First-principles data

We ran LDA on Bi1 P4 S4 Sb3 [P1, #1] and found that its atomic volume is 24 Å^3/atom.
We ran r²SCAN on Cd1 Hg2 Mg1 S4 [Pmm2, #25] and found that its atomic volume is 25 Å^3/atom.
When a disordered solid solution of Pd0.254Au0.746 [Fm-3m, #225] is calculated with r²SCAN, the atomic volume is 17 Å^3/atom.
When Ni1 Se1 Te2 Y4 [P2/m, #10] is calculated with r2SCAN+rVV10, the atomic volume is 26 Å^3/atom.
We ran r²SCAN on Ge1 In2 Si1 Sr1 [P3m1, #156] and found that its atomic volume is 26 Å^3/atom.
We ran r²SCAN on Fe2 In1 Si1 [P4/mmm, #123] (no spin) and found that its atomic volume is 13 Å^3/atom.
When magnesium selenate (MgSeO4) [I-4, #82] (+0.75% biaxial strain in the (001) plane) is calculated with SevenNet-l3i5+D3(BJ) (machine-learned potential), the atomic volume is 18 Å^3/atom.
We ran r2SCAN+rVV10 on Ce2 Na1 Se6 Tl3 [C2/m, #12] and found that its atomic volume is 29 Å^3/atom.